Computed values

Ni15O14 (space group C2/m) was studied in r²SCAN, where its unit cell volume equals 531.3 Å³, its number of atoms in the cell equals 58 and its volume per atom equals 9.160 Å³.

BiSnF5 (space group P2_1/c) was studied in r2SCAN+rVV10, where its unit cell volume equals 838.9 Å³ and its number of formula units Z equals 8.

CdHgSSe (space group R3m) was studied in GGA-PBEsol, where its unit cell volume (hexagonal axes, 12 atoms) equals 321.8 Å³.

CaPtNiGa2 (space group I-4m2) was studied in r2SCAN+rVV10, where its unit cell volume (Z = 2) equals 172.6 Å³.